Calculated properties

- W$_{2}$Ti$_{2}$S$_{5}$Se$_{3}$ in P3m1, No. 156: r2SCAN+rVV10 formation energy -0.99 eV per atom
- Rb$_{2}$AuF in R$\bar{3}$m, No. 166: SevenNet-0+D3(BJ) (machine-learned potential) lowest optical phonon at the zone centre (negative if imaginary) 58.51 cm⁻¹
- CaFe2O4-type BaLa$_{2}$O$_{4}$, at 300 K: r²SCAN median speed (heat carriers along the best direction) 1.7 km/s, median lifetime (heat carriers along the best direction) 2.7 ps
- CuMgInTe$_{3}$ in Cm, No. 8, p-type transport: r2SCAN+SOC (remark: The undoped crystal's own electrons and holes change the coefficient by 10 μV/K or more up to 10¹⁸ per cm³ at 900 K, and the second set's often at heavier doping and lower temperature too. Those values hang on the gap, and on giving electrons and holes the same relaxation time. r2SCAN usually makes a gap too narrow. HSE06 gives these bands a gap of 1.24 eV) highest power factor over relaxation time (with a coefficient of at least 100 microvolt per K, 300 K) 7.4 ×10¹⁰ W/(m K² s)
- ScMn$_{7}$Fe$_{5}$ in Cm, No. 8: r²SCAN states at the Fermi level 0.59 per eV per atom
- AcSiBO$_{5}$ in P3$_{1}$21, No. 152: r²SCAN energy above hull 0.0 meV/atom, cohesive energy 6.85 eV/atom, density 5.92 g/cm³, formation energy with spin-orbit coupling -3.269 eV/atom
- TiFeIrIn in F$\bar{4}$3m, No. 216: HSE06 lowest optical phonon at the zone centre (negative if imaginary) 195.6 cm⁻¹
- PdAgAu2 in P4/mmm, (100) surface, ending in PdAu over AgAu: r²SCAN work function 5.22 eV
- ZnV$_{2}$O$_{6}$(10$\bar{1}$) (C2/m)/MoTe$_{2}$(0001) (P6$_{3}$/mmc), fit 2: r2SCAN+rVV10 with HSE06 band edges valence offset (film less substrate) -2.78 eV, conduction offset (film less substrate) -0.410 eV
- Na$_{2}$TiO$_{3}$ in C2/c, No. 15, at 600 K: r²SCAN lattice thermal conductivity within one 100 nm grain (a) 3.8 W/(m K), lattice thermal conductivity within one 100 nm grain (b) 2.4 W/(m K), lattice thermal conductivity within one 100 nm grain (c) 4.7 W/(m K)
- MnSb$_{3}$ in Pnma, No. 62: r²SCAN resistivity times mean free path along worst axis 46.2 ×10⁻¹⁶ Ω m², spin polarisation of current 48 %
- K$_{2}$Mg(H$_{2}$P$_{2}$O$_{7}$)$_{2}$·2H$_{2}$O in P$\bar{1}$, No. 2: r²SCAN rms displacement along one axis at 0 K (K) 0.070 Å, rms displacement along one axis at 0 K (Mg) 0.055 Å, rms displacement along one axis at 0 K (H) 0.130 Å, rms displacement along one axis at 0 K (P) 0.047 Å, rms displacement along one axis at 0 K (O) 0.067 Å